Computed values

We ran HSE06 hybrid DFT on Si$_{0.58}$Y$_{0.42}$O$_x$ glass (remark: a learned potential made the glass) and found that its calculated E$_{gap}$ (incl. tail states) is 5.804 eV. When Si$_{0.53}$La$_{0.47}$O$_x$ glass is calculated with r2SCAN meta-GGA (remark: a learned potential made the glass), the calculated E$_{gap}$ (incl. tail states) is 4.460 eV. We ran HSE06 hybrid DFT on Si-Ta-O-N glass (cation ratio Si:Ta = 69:31, N/(N+O) = 0.29) (remark: a learned potential made the glass) and found that its calculated E$_{gap}$ (incl. tail states) is 3.518 eV. When La$_{0.56}$Si$_{0.24}$Al$_{0.2}$O$_x$ glass is calculated with HSE06 hybrid DFT (remark: a learned potential made the glass), the calculated E$_{gap}$ (incl. tail states) is 5.447 eV. When Si-Mg-Sc-O-N glass (cation ratio Si:Mg:Sc = 75:16:9, N/(N+O) = 0.21) is calculated with r2SCAN meta-GGA (remark: a learned potential made the glass), the calculated E$_{gap}$ (incl. tail states) is 3.339 eV. We ran HSE06 hybrid DFT on Mg-Si-Ta-O-N glass (cation ratio Mg:Si:Ta = 45:40:15, N/(N+O) = 0.08) (remark: a learned potential made the glass) and found that its calculated E$_{gap}$ (incl. tail states) is 4.652 eV.